DFT results

formula; symmetry; case; method; remark; result; measured
Ag8SiTe6; Pmn21; -; r2SCAN+rVV10 shifted to the HSE06 gap; -; "computed optical absorption onset relative to Eg 0.08 eV; photon energy at which the direct absorption coefficient reaches 10 μm⁻¹ 2.27 eV; coefficient of direct absorption for 589 nm light 6.6 per μm; ideal PCE at 0.5 μm absorber thickness (direct transitions only) 29.6 %"; -
P63mc BeO(10-10) covered by Pnma Sr2Ge(001); -; -; r2SCAN+rVV10; -; "work of separation (WoS) 1.00 J m-2; minimum atom–atom distance between film and substrate 2.40 angstrom; interfacial dipole -0.582 eV"; -
Cr2FeAl; Immm; -; DFT-r2SCAN; -; net magnetization 0.0 μB per atom; -
SmMgIn; P-62m; electrons as charge carriers; DFT-HSE06; -; "maximum power factor divided by relaxation time at room temperature 1.5 ×10¹⁰ W/(m K² s); maximum power factor divided by relaxation time at 600 K 5.4 ×10¹⁰ W/(m K² s); maximum power factor divided by relaxation time at 900 K 10 ×10¹⁰ W/(m K² s)"; -
Mg2LaTaSe6; R-3; -; DFT-r2SCAN; -; lowest optical phonon frequency at Γ (imaginary shown as negative) -38.38 cm⁻¹; -
Ge7Si25; P1; tin substituting for germanium, site 1a at 1.0 0.99 0.25, in the growth that favours it most; r2SCAN with HSE06 band edges; -; formation energy E_f of the defect with charge 0 for a Fermi level at the top of the valence band 0.53 eV; -
Sr2ScSnO6; Fm-3m; -; DFT-r2SCAN; -; N(EF) with SOC 0.44 per eV per atom; -
Rb3UPu2Se6; C2/m; -; DFT-HSE06; -; computed band gap 0.9 eV; -
La6Rh2PtN; R3; -; DFT-r2SCAN; -; "N(EF) with SOC 0.79 per eV per atom; E_coh with spin-orbit coupling 5.19 eV/atom"; -
HoHSe; P-6m2; -; DFT-r2SCAN; -; ωLO,max 1219 cm⁻¹; -
Rb2Ni3F8; C2/m; -; r2SCAN+U; -; net magnetization 0.5 μB per atom; -
PuTiO3Cl; C2/m; -; DFT-r2SCAN; -; "formation energy relative to the convex hull 0.0 meV/atom; atomization energy per atom 6.20 eV/atom; density ρ 6.58 g cm⁻³; ΔHf (incl. SOC) -3.230 eV/atom"; -
Y3Mg3RhCuGa; P-6; -; DFT-r2SCAN; -; formation energy -0.5 eV/atom; -
HfZrTi2Ni4Ge4; Pm; +1.12% shear strain between [010] and [001]; PET-MAD-S 1.6 (machine-learned potential); -; lowest optical phonon frequency at Γ (imaginary shown as negative) 108.6 cm⁻¹; -
FeAl2Si; P42/mnm; -; DFT-r2SCAN; -; net magnetization 0.2 μB per atom; -
Sr2LaAg2; P4/mbm; -; DFT-r2SCAN; -; D(EF) 0.89 per eV per atom; -
WO(PO4); Fddd; -; r2SCAN+U shifted to the HSE06 gap; -; "computed optical absorption onset relative to Eg 0.46 eV; photon energy at which the direct absorption coefficient reaches 10 μm⁻¹ 3.24 eV; coefficient of direct absorption for 589 nm light 2.6 per μm; ideal PCE at 0.5 μm absorber thickness (direct transitions only) 16.7 %"; -
CrNi6Ir; I4/mmm; -; DFT-r2SCAN; -; "bare intraband plasma frequency ħω_p 4.47 eV; lowest bare plasma energy over all polarisations 4.27 eV; plasmonic quality factor −ε1/ε2 at 633 nm 0.41; solar absorptance at zero transmittance 29 %; T_lum (film thickness 10 nm) 14 %; spectral extent of optical hyperbolicity 0.00 eV"; -
In7Sn4Bi; C2/m; -; DFT-r2SCAN; -; ρ × λ (worst axis) 14.3 ×10⁻¹⁶ Ω m²; -
hexagonal WSi2; P6222; -; DFT-r2SCAN; -; "high-frequency dielectric constant 26.1; ε_ion 24.7; refractive index n 5.11; birefringence magnitude 0.090; sub-bandgap reflectance 0.453; αe 8.53 Å³ per formula unit"; WSi2 (C11b, I4/mmm): refractive index = 3.793 (single crystal, at 400 nm, in the basal plane, reflectivity and ellipsometry)
Cd2MnSe3; Cc; -; r2SCAN+rVV10; -; "maximum spin moment within an atomic sphere 4.26 μB; energy of the lowest competing magnetic order relative to the lowest altermagnetic order -2.8 meV per magnetic atom"; -
Sb4O4(SO4)(OH)2; Pca21; vacancy on the oxygen sublattice, site 4a at 0.12 0.49 0.59, in equilibrium with the phases into which the crystal would decompose; r2SCAN with HSE06 band edges; further charges may be stable; "formation energy E_f of the defect with charge +2 for a Fermi level at the top of the valence band -2.09 eV; formation energy E_f of the defect with charge +1 for a Fermi level at the top of the valence band 0.24 eV; formation energy E_f of the defect with charge 0 for a Fermi level at the top of the valence band 2.23 eV; formation energy E_f of the defect with charge -1 for a Fermi level at the top of the valence band 5.44 eV; formation energy E_f of the defect with charge -2 for a Fermi level at the top of the valence band 8.32 eV"; -
CuMgPdF6; P42nm; -; r2SCAN+U; -; "formation energy relative to the convex hull 33 meV/atom; density ρ 4.74 g cm⁻³"; -
MoO(OH); P21/m; -; r2SCAN+U+rVV10; -; "formation energy relative to the convex hull 0.0 meV/atom; density ρ 5.14 g cm⁻³"; -